r²SCAN0 predicts that LiBePO₂F₄ (space group Fdd2) has an E_form of -2.97 eV per atom. DFT (LDA) predicts that AgCd₂GaO₄ (space group Pmn2₁) (remark: doubtful: it includes the strain energy of another functional's geometry) has an E_form of -1.30 eV per atom. DFT (r2SCAN) gives Y₂FeIr₃P₄ (space group P4̄m2) an E_form of -1.02 eV per atom. r²SCAN+rVV10 gives Fr2IBr (space group R-3m) an E_form of -1.81 eV per atom. r²SCAN, corrected for spin-orbit coupling gives Ba₃NiTa₂O₉ (space group P3̄m1) an E_form of -3.05 eV per atom. r²SCAN+rVV10 gives Hf₂SnO₆ (space group Pbcn) an E_form of -3.18 eV per atom. DFT (LDA) predicts that Ga3B2As5 (space group Imm2) (remark: doubtful: it includes the strain energy of another functional's geometry) has an E_form of -0.08 eV per atom. DFT (r2SCAN) gives D022 HfAl₃ (space group I4/mmm) an E_form of -0.42 eV per atom. DFT (r2SCAN) gives a chemically disordered alloy of BaCaCuO₃ (space group Immm) an E_form of -2.25 eV per atom. DFT (r2SCAN) predicts that MgGaCrS₄ (space group Imma) has an E_form of -1.11 eV per atom. hybrid DFT (HSE06) gives Sr₂ZnWO₆ (space group I4/m) an E_form of -2.50 eV per atom. r²SCANh predicts that Lu₁₆O₁₅Se₈S (space group Cm) has an E_form of -3.28 eV per atom. DFT (r2SCAN) gives Sc₂AlSi₂ (space group P4/mbm) an E_form of -0.74 eV per atom. r²SCAN+rVV10 predicts that dimorphite (As₄S₃) has an E_form of -0.12 eV per atom. SevenNet-l3i5 (machine-learned potential) predicts that Mg₃CdZr₄Zn₄ (space group I4mm) (remark: doubtful: it relaxed to a cell whose proportions differ from the given one's by over 8%) has an E_form of -0.13 eV per atom. r²SCAN+rVV10 predicts that AgPuCl₄ (space group C2/m) has an E_form of -1.81 eV per atom.